[r²SCAN with spin–orbit coupling] Rb2KScI6 [Fm-3m]: valence-band spin splitting Δv = 0.00 meV, spin-splitting parameter α of the valence band = 0.00 eV Å, spin-splitting energy ΔE (CB) = 0.00 meV, conduction-band spin-splitting coefficient α = 0.00 eV Å
[r²SCAN with spin–orbit coupling] Sr2HgO2I2 [C2/m]: valence-band spin splitting Δv = 0.00 meV, spin-splitting parameter α of the valence band = 0.00 eV Å, spin-splitting energy ΔE (CB) = 0.00 meV, conduction-band spin-splitting coefficient α = 0.00 eV Å
[r²SCAN with spin–orbit coupling] Na2Te2O5 (sodium ditellurite) [C2/c]: valence-band spin splitting Δv = 0.00 meV, spin-splitting parameter α of the valence band = 0.00 eV Å, spin-splitting energy ΔE (CB) = 0.00 meV, conduction-band spin-splitting coefficient α = 0.00 eV Å
[r²SCAN with spin–orbit coupling] C4H4Cl6Ga2N2 [P2_1/c]: valence-band spin splitting Δv = 0.00 meV, spin-splitting parameter α of the valence band = 0.00 eV Å, spin-splitting energy ΔE (CB) = 0.00 meV, conduction-band spin-splitting coefficient α = 0.00 eV Å
[r²SCAN with spin–orbit coupling] Ba2ThPoO6 [R-3]: valence-band spin splitting Δv = 0.00 meV, spin-splitting parameter α of the valence band = 0.00 eV Å, spin-splitting energy ΔE (CB) = 0.00 meV, conduction-band spin-splitting coefficient α = 0.00 eV Å
[r²SCAN with spin–orbit coupling] C2H5ClN4 [P2_1/c]: valence-band spin splitting Δv = 0.00 meV, spin-splitting parameter α of the valence band = 0.00 eV Å, spin-splitting energy ΔE (CB) = 0.00 meV, conduction-band spin-splitting coefficient α = 0.00 eV Å
[r²SCAN with spin–orbit coupling] C6H5NO2S3 [P21/c]: valence-band spin splitting Δv = 0.00 meV, spin-splitting parameter α of the valence band = 0.00 eV Å, spin-splitting energy ΔE (CB) = 0.00 meV, conduction-band spin-splitting coefficient α = 0.00 eV Å
[r²SCAN with spin–orbit coupling] ordered MoTe1.5S0.5 [P3m1]: valence-band spin splitting Δv = 0.00 meV, spin-splitting parameter α of the valence band = 0.12 eV Å, spin-splitting energy ΔE (CB) = 27 meV